DFT results

cubic scandium monotelluride in Fm-3m / r²SCAN+rVV10 / Sc 3d electron count per atom (filled states): 2.0 / EF-referenced center of mass of the occupied Sc 3d partial DOS: -2.81 eV / Te 5s electron count per atom (filled states): 1.7 / EF-referenced center of mass of the occupied Te 5s partial DOS: -12.99 eV / Te 5p electron count per atom (filled states): 4.7 / EF-referenced center of mass of the occupied Te 5p partial DOS: -4.68 eV
tetragonal Ir2La5Sb in I4/mcm / r2SCAN meta-GGA / La 5d electron count per atom (filled states): 2.1 / EF-referenced center of mass of the occupied La 5d partial DOS: -2.13 eV / La 4f electron count per atom (filled states): 0.2 / EF-referenced center of mass of the occupied La 4f partial DOS: -1.84 eV / Ir 5d electron count per atom (filled states): 7.9 / EF-referenced center of mass of the occupied Ir 5d partial DOS: -2.60 eV
orthorhombic NbTiLaO6 in Pna21 / r2SCAN meta-GGA / Nb 4d electron count per atom (filled states): 2.5 / occupied Nb 4d band center relative to the valence band maximum: -3.37 eV / O 2p electron count per atom (filled states): 4.8 / occupied O 2p band center relative to the valence band maximum: -1.94 eV
triclinic AgNiS2O8 in P-1 / r²SCAN+U / Ag 4d electron count per atom (filled states): 9.5 / occupied Ag 4d band center relative to the valence band maximum: -2.43 eV / Ni 3d electron count per atom (filled states): 8.2 / occupied Ni 3d band center relative to the valence band maximum: -2.46 eV / S 3p electron count per atom (filled states): 1.2 / occupied S 3p band center relative to the valence band maximum: -6.45 eV
tetragonal InPd4Sc5 in P4/mmm / r2SCAN meta-GGA / In 5p electron count per atom (filled states): 2.5 / EF-referenced center of mass of the occupied In 5p partial DOS: -2.56 eV
cubic SnCu4Sc in F-43m / r2SCAN meta-GGA / Sc 3d electron count per atom (filled states): 2.0 / EF-referenced center of mass of the occupied Sc 3d partial DOS: -2.97 eV / Cu 3d electron count per atom (filled states): 9.7 / EF-referenced center of mass of the occupied Cu 3d partial DOS: -3.86 eV / Sn 5s electron count per atom (filled states): 1.4 / EF-referenced center of mass of the occupied Sn 5s partial DOS: -8.68 eV
orthorhombic Zn2AuZr in Cmcm / r2SCAN meta-GGA / Zr 4d electron count per atom (filled states): 3.4 / EF-referenced center of mass of the occupied Zr 4d partial DOS: -1.86 eV / Au 5d electron count per atom (filled states): 9.6 / EF-referenced center of mass of the occupied Au 5d partial DOS: -5.20 eV / Zn 3d electron count per atom (filled states): 10 / EF-referenced center of mass of the occupied Zn 3d partial DOS: -7.35 eV
K4NaCu3F12 in Im-3m / r2SCAN meta-GGA / K 3p electron count per atom (filled states): 6.0 / occupied K 3p band center relative to the valence band maximum: -11.66 eV / Cu 3d electron count per atom (filled states): 9.0 / occupied Cu 3d band center relative to the valence band maximum: -2.98 eV / F 2p electron count per atom (filled states): 5.7 / occupied F 2p band center relative to the valence band maximum: -3.68 eV
tetragonal CuPt2Sc in P4/mmm / r2SCAN meta-GGA / Sc 3d electron count per atom (filled states): 1.9 / EF-referenced center of mass of the occupied Sc 3d partial DOS: -3.75 eV / Pt 5d electron count per atom (filled states): 9.0 / EF-referenced center of mass of the occupied Pt 5d partial DOS: -3.96 eV / Cu 3d electron count per atom (filled states): 9.7 / EF-referenced center of mass of the occupied Cu 3d partial DOS: -3.22 eV
triclinic NbBr3F6 in P-1 / r²SCAN+rVV10 / Nb 4d electron count per atom (filled states): 2.2 / occupied Nb 4d band center relative to the valence band maximum: -5.18 eV / Br 4p electron count per atom (filled states): 4.6 / occupied Br 4p band center relative to the valence band maximum: -2.39 eV / F 2p electron count per atom (filled states): 5.5 / occupied F 2p band center relative to the valence band maximum: -3.66 eV
TlCuHgBr4 in P21/m / r²SCAN+rVV10 / Tl 6s electron count per atom (filled states): 2.0 / occupied Tl 6s band center relative to the valence band maximum: -4.03 eV / Tl 6p electron count per atom (filled states): 0.8 / Cu 3d electron count per atom (filled states): 9.7 / occupied Cu 3d band center relative to the valence band maximum: -1.28 eV / Hg 5d electron count per atom (filled states): 10
rhombohedral IrPbK3O6 in R-3c / r2SCAN meta-GGA / Ir 5d electron count per atom (filled states): 6.2 / occupied Ir 5d band center relative to the valence band maximum: -4.46 eV / O 2p electron count per atom (filled states): 4.9 / occupied O 2p band center relative to the valence band maximum: -2.83 eV
monoclinic Mo2PrSbO9 in C2/c / r2SCAN meta-GGA / Pr 5d electron count per atom (filled states): 1.1 / occupied Pr 5d band center relative to the valence band maximum: -3.32 eV / Mo 4d electron count per atom (filled states): 3.4 / occupied Mo 4d band center relative to the valence band maximum: -4.20 eV / Sb 5s electron count per atom (filled states): 1.5 / occupied Sb 5s band center relative to the valence band maximum: -5.65 eV
orthorhombic Zn2Ni3 in Fdd2 / r2SCAN meta-GGA / Ni 3d electron count per atom (filled states): 9.0 / EF-referenced center of mass of the occupied Ni 3d partial DOS: -1.68 eV / Zn 3d electron count per atom (filled states): 10 / EF-referenced center of mass of the occupied Zn 3d partial DOS: -7.39 eV
cubic SnFeLa3 in Pm-3m / r2SCAN meta-GGA / Sn 5s electron count per atom (filled states): 1.4 / EF-referenced center of mass of the occupied Sn 5s partial DOS: -6.79 eV / Sn 5p electron count per atom (filled states): 3.1 / EF-referenced center of mass of the occupied Sn 5p partial DOS: -1.46 eV
trigonal IrScFeO6 in P-31c / r²SCAN+U / O 2p electron count per atom (filled states): 4.9 / occupied O 2p band center relative to the valence band maximum: -3.36 eV
trigonal V2PaRbO8 in P-3m1 / r2SCAN meta-GGA / V 3d electron count per atom (filled states): 2.9 / occupied V 3d band center relative to the valence band maximum: -2.63 eV / O 2p electron count per atom (filled states): 4.7 / occupied O 2p band center relative to the valence band maximum: -1.70 eV
monoclinic Pt2RhCoLa8 in P2/m / r2SCAN meta-GGA / La 5d electron count per atom (filled states): 2.1 / EF-referenced center of mass of the occupied La 5d partial DOS: -1.75 eV / La 4f electron count per atom (filled states): 0.2 / EF-referenced center of mass of the occupied La 4f partial DOS: -2.04 eV / Co 3d electron count per atom (filled states): 7.9 / EF-referenced center of mass of the occupied Co 3d partial DOS: -1.78 eV
cubic OsRuTiGe in F-43m / r2SCAN meta-GGA / Ge 4s electron count per atom (filled states): 1.3 / occupied Ge 4s band center relative to the valence band maximum: -10.88 eV / Ge 4p electron count per atom (filled states): 2.8 / occupied Ge 4p band center relative to the valence band maximum: -5.50 eV
Au2InTe4 in I41/amd / r²SCAN+rVV10 / Au 5d electron count per atom (filled states): 9.6 / EF-referenced center of mass of the occupied Au 5d partial DOS: -4.82 eV / In 5s electron count per atom (filled states): 1.2 / EF-referenced center of mass of the occupied In 5s partial DOS: -6.08 eV / In 5p electron count per atom (filled states): 1.7 / Te 5s electron count per atom (filled states): 1.8
Ta6W5Ga in Immm / r2SCAN meta-GGA / Ta 5d electron count per atom (filled states): 4.0 / EF-referenced center of mass of the occupied Ta 5d partial DOS: -2.25 eV / W 5d electron count per atom (filled states): 5.0 / EF-referenced center of mass of the occupied W 5d partial DOS: -2.10 eV / Ga 4s electron count per atom (filled states): 1.1 / EF-referenced center of mass of the occupied Ga 4s partial DOS: -7.41 eV
cubic Ga12FeHo4 in Im-3m / r2SCAN meta-GGA / Ga 4p electron count per atom (filled states): 2.0 / EF-referenced center of mass of the occupied Ga 4p partial DOS: -3.47 eV
monoclinic CoNaH2BP2O9 in P21/c / r²SCAN+U / P 3p electron count per atom (filled states): 1.1 / occupied P 3p band center relative to the valence band maximum: -6.27 eV / O 2p electron count per atom (filled states): 5.0 / occupied O 2p band center relative to the valence band maximum: -4.02 eV
orthorhombic MnRb2S3 in Cmce / r²SCAN+rVV10 / Rb 4p electron count per atom (filled states): 6.0 / occupied Rb 4p band center relative to the valence band maximum: -10.34 eV / Mn 3d electron count per atom (filled states): 5.4 / occupied Mn 3d band center relative to the valence band maximum: -2.96 eV / S 3p electron count per atom (filled states): 4.9 / occupied S 3p band center relative to the valence band maximum: -2.08 eV
monoclinic GaInAg2Te2Se2 in C2 / r²SCAN+rVV10 / Ag 4d electron count per atom (filled states): 9.9 / occupied Ag 4d band center relative to the valence band maximum: -3.55 eV / In 5s electron count per atom (filled states): 1.1 / occupied In 5s band center relative to the valence band maximum: -6.16 eV / In 5p electron count per atom (filled states): 1.6 / Ga 4s electron count per atom (filled states): 1.1
orthorhombic bismuth oxyiodate in Pca21 / r²SCAN+rVV10 / Bi 6s electron count per atom (filled states): 1.8 / occupied Bi 6s band center relative to the valence band maximum: -7.89 eV / Bi 6p electron count per atom (filled states): 1.3 / occupied Bi 6p band center relative to the valence band maximum: -3.52 eV / I 5p electron count per atom (filled states): 2.2 / occupied I 5p band center relative to the valence band maximum: -5.41 eV
triclinic C10H7NS in P-1 / r²SCAN+rVV10 / C 2p electron count per atom (filled states): 2.8 / occupied C 2p band center relative to the valence band maximum: -4.74 eV / H 1s electron count per atom (filled states): 0.7 / occupied H 1s band center relative to the valence band maximum: -5.31 eV / N 2p electron count per atom (filled states): 3.5 / occupied N 2p band center relative to the valence band maximum: -3.35 eV
SrPtAu2In in Imm2 / r2SCAN meta-GGA / Pt 5d electron count per atom (filled states): 9.3 / EF-referenced center of mass of the occupied Pt 5d partial DOS: -2.81 eV / Au 5d electron count per atom (filled states): 9.7 / EF-referenced center of mass of the occupied Au 5d partial DOS: -4.52 eV / In 5s electron count per atom (filled states): 1.4 / EF-referenced center of mass of the occupied In 5s partial DOS: -5.60 eV
cubic Cd3CaF8 in Pm-3m / r2SCAN meta-GGA / Cd 4d electron count per atom (filled states): 10 / occupied Cd 4d band center relative to the valence band maximum: -4.63 eV / F 2p electron count per atom (filled states): 5.8 / occupied F 2p band center relative to the valence band maximum: -1.59 eV
tetragonal AlZn4Au3Ba2 in P-4m2 / r2SCAN meta-GGA / Ba 5p electron count per atom (filled states): 6.0 / EF-referenced center of mass of the occupied Ba 5p partial DOS: -13.70 eV / Au 5d electron count per atom (filled states): 9.8 / EF-referenced center of mass of the occupied Au 5d partial DOS: -4.80 eV / Zn 3d electron count per atom (filled states): 10 / EF-referenced center of mass of the occupied Zn 3d partial DOS: -7.50 eV
Li3Ir2Ga3 in R3m / r2SCAN meta-GGA / Ir 5d electron count per atom (filled states): 8.3 / EF-referenced center of mass of the occupied Ir 5d partial DOS: -2.66 eV / Ga 4s electron count per atom (filled states): 1.2 / EF-referenced center of mass of the occupied Ga 4s partial DOS: -7.08 eV / Ga 4p electron count per atom (filled states): 2.3 / EF-referenced center of mass of the occupied Ga 4p partial DOS: -3.61 eV
tetragonal InAg7Sr2 in P-4m2 / r2SCAN meta-GGA / Ag 4d electron count per atom (filled states): 9.9 / EF-referenced center of mass of the occupied Ag 4d partial DOS: -4.86 eV / In 5s electron count per atom (filled states): 1.6 / EF-referenced center of mass of the occupied In 5s partial DOS: -5.33 eV / In 5p electron count per atom (filled states): 2.6 / EF-referenced center of mass of the occupied In 5p partial DOS: -2.44 eV